First-principles data

SevenNet-0+D3(BJ) (machine-learned potential) run on MgB7 in Imma, Ge substituting for B (site 5 of 5), 1 in 56 finished: substitution energy = 2.0 eV
r2SCAN+rVV10 run on Hf2Se8TiZr in C2/m (remark: without LO-TO splitting) finished: highest zone-center phonon frequency = 258 cm-1
r²SCAN run on Ga2PdPt2ZnZr3 in Amm2 finished: field gradient Vzz (Pd) = 7.88 ×10²¹ V/m², field gradient's asymmetry (Pd) = 0.28, quadrupole coupling size (Pd) = 126 MHz, highest NQR line (Pd) = 37.2 MHz, field gradient Vzz (Zn) = 2.00 ×10²¹ V/m², field gradient's asymmetry (Zn) = 0.90
r²SCAN run on BiFeIrO6 in P-31c, 193Ir Mössbauer effect finished: isomer shift against Ir metal (Ir) = -0.27 mm/s
r²SCAN run on MgAg9Ga2 in P4/mmm finished: states at the Fermi level per eV per atom of its element (Ag 4d) = 0.045, states at the Fermi level per eV per atom of its element (Ga 4s) = 0.096, states at the Fermi level per eV per atom of its element (Ga 4p) = 0.62
r2SCAN+U run on Ba2FeScO5 in P21/m, at 600 K finished: median free path (heat carriers) = 7.8 nm, median speed (heat carriers) = 2.7 km/s, median lifetime (heat carriers) = 2.7 ps
HSE06 + spin-orbit coupling run on In4S3 in Pnnm finished: undoped carriers of each sign (600 K) = 9e+14 per cm³, undoped carriers of each sign (900 K) = 5.6e+16 per cm³
r²SCAN run on Sc3Cu3Ga8 in Immm finished: electrons per atom (filled shells, Sc 3d) = 1.9, band centre from the Fermi level (filled shells, Sc 3d) = -2.15 eV, electrons per atom (filled shells, Cu 3d) = 9.7, band centre from the Fermi level (filled shells, Cu 3d) = -3.75 eV, electrons per atom (filled shells, Ga 4s) = 1.0, band centre from the Fermi level (filled shells, Ga 4s) = -7.38 eV
r²SCAN run on Al2BaGa2Sr in P4mm (remark: metallic, and in good metals electrons carry most of the heat) finished: electronic thermal conductivity by Wiedemann Franz at 300 K = 20 W/(m K), bulk over shear modulus = 1.27, longitudinal sound speed = 3.97 km/s, transverse sound speed = 2.46 km/s, mean sound speed = 2.71 km/s, Debye temperature = 271 K, minimum lattice thermal conductivity = 0.56 W/(m K)
r²SCAN run on La8PtZn2 in C2/m finished: states at the Fermi level per eV per atom of its element (La 5d) = 0.99, states at the Fermi level per eV per atom of its element (La 4f) = 0.12, states at the Fermi level per eV per atom of its element (Pt 5d) = 0.22, states at the Fermi level per eV per atom of its element (Zn 3d) = 0.018
GGA-PBEsol run on FeNiPd7 in Fmm2 finished: volume = 14 Å³/atom
r²SCAN run on Ti2NiIrCu2Al2 in P-4m2 finished: shear modulus = 62.5 GPa, Young's modulus = 168 GPa, Poisson ratio = 0.34, density = 8.16 g/cm³, hydrostatic bulk modulus = 179 GPa, universal anisotropy index = 2.1
r²SCAN run on Mg6RuTe2 in P-62m finished: interband ε2 (3 eV) = 17, interband ε2 (5 eV) = 10
r2SCAN+rVV10 run on As2Au2Ni in P21/c finished: net magnetic moment = 0.0 μB/atom
r2SCAN+rVV10 run on Na4SrGe2Se6 in C2 finished: energy above hull = 0.0 meV/atom, cohesive energy = 3.56 eV/atom, density = 3.99 g/cm³
MACE-MPA-0 (machine-learned potential) run on La2Pd4Al3Si in P-4m2, neutral Al-on-La antisite, 30-atom cell, from the pure elements finished: formation energy = 2.8 eV
r²SCAN run on hexagonal GeSb2Te4 in R-3m, Sb 3d core level, reference: antimony, in space group 166 finished: binding energy from the valence band top = 528.76 eV, binding energy shift = 0.56 eV, initial state part of the shift = 0.35 eV, screening part of the shift = 0.21 eV
r²SCAN run on Au3Ga4GeSr2 in P-4m2 finished: states at Fermi level with spin-orbit coupling = 0.41 per eV per atom
r2SCAN+rVV10 run on Ag2HgSnTe4 in I-4 finished: formation energy = -0.1 eV/atom
r2SCAN+rVV10 run on Pm-3m ScPt(110) on P-4m2 AlInP2(112) [zincblende (110)] finished: shortest distance across = 2.42 Å, interface dipole = -0.63 eV
r²SCAN run on As4CoFe3 in P21/m finished: calculated band gap = 0.0 eV
r2SCAN+U+rVV10 run on C3H11MnNO8P2 in P-1 finished: field gradient Vzz (N) = 2.40 ×10²¹ V/m², field gradient's asymmetry (N) = 0.27, quadrupole coupling size (N) = 1.18 MHz, highest NQR line (N) = 0.968 MHz, field gradient Vzz (Mn) = -2.68 ×10²¹ V/m², field gradient's asymmetry (Mn) = 0.92
r2SCAN+rVV10 run on F7GeTa in P21 finished: density = 5.47 g/cm³
r2SCAN+U+rVV10 run on Br6RbSnV in P312 finished: mean electron effective mass = 49.00 m_e